DFT results

| Formula | System | Functional | Adhesion energy between the two layers [J/m²] |
|---|---|---|---|
| SnHgSe2 | sheet, two layers, parallel, Se over a hollow | LDA | 0.254 |
| Sb2SSe2 | two-dimensional crystal, two layers, parallel, Se over Se | PET-OMAD-S+D3(BJ) (machine-learned potential) | 0.383 |